First-principles data

* N (space group R-3c): r2SCAN+D4 volume 21.8 Å³ per atom
* CrMoSe4 (space group P-6m2): r2SCAN+rVV10 vibrational Helmholtz free energy at 50 K 36 meV per atom, vibrational Helmholtz free energy at 100 K 33 meV per atom, vibrational Helmholtz free energy at 200 K 17 meV per atom, vibrational Helmholtz free energy at 298 K -10 meV per atom, vibrational Helmholtz free energy at 600 K -133 meV per atom, vibrational Helmholtz free energy at 1000 K -355 meV per atom
* Y4OsBr4 (space group C2/c), at 300 K: r2SCAN+rVV10 median velocity of phonons carrying heat along the worst-conducting direction 1.4 km/s, median relaxation time of heat-carrying phonons along the lowest-κ direction 15 ps
* tetragonal TiAl₃(101)/cubic BaSe(100) interface: r2SCAN+rVV10 (remark: this method failed a lab check: work of separation) ideal work of separation 0.864 J/m^2
* BaMgAuSi₂ (space group I4̄m2): r2SCAN-L DOS within ~0.2 eV of EF 0.289 states/eV per atom
* LiNiPO₄ (space group Cmcm): Boltzmann equation in the hybrid HSE06 off-diagonal share of the lattice thermal conductivity at 300 K in an HSE06 BTE calculation 4.98 %, mean ratio of phonon linewidth to phonon frequency at 300 K from the Boltzmann equation with HSE06 force constants 3.06 %
* Mg4AuZn (space group I422): DFT (r2SCAN) avg. Bader charge (Mg) 1.24 e, avg. Bader charge (Au) -3.02 e, avg. Bader charge (Zn) -1.95 e
* Sr₃CoO₅ (space group I4/mcm): r2SCAN+U zz component of the Co electric-field-gradient tensor in its principal axis system -2.00 ×10²¹ V/m², asymmetry parameter of the electric field gradient at Co 0.00, Co quadrupolar coupling magnitude 20.3 MHz, highest-frequency Co NQR line 4.34 MHz
* NiAl(110)/1L-h-BN: r2SCAN+rVV10 rigid work of separation 0.312 J/m^2, interlayer spacing at the contact 3.618 Å, contact work function 4.907 eV, vacuum-level shift ΔE_vac upon sheet adsorption -0.542 eV
* cubic LaCuO₃: DFT (r2SCAN) electron effective mass m* 0.68 m₀
* Fe2Rh3Zn (space group P4/mmm): DFT (r2SCAN) shear modulus G 102 GPa, Young's modulus 263 GPa, ν 0.29, density 10 g cm⁻³, B 210 GPa, universal anisotropy factor AU 0.25
* Zr₆Cu₅Al (space group Immm): DFT (r2SCAN) free-carrier plasma frequency 2.46 eV, root-mean-square Fermi velocity 2.39 ×10⁵ m/s, ρ0 × λ 21.6 ×10⁻¹⁶ Ω m², lowest Drude plasma frequency 2.26 eV, largest principal plasma frequency 2.71 eV, ρ × λ (best axis) 18.1 ×10⁻¹⁶ Ω m²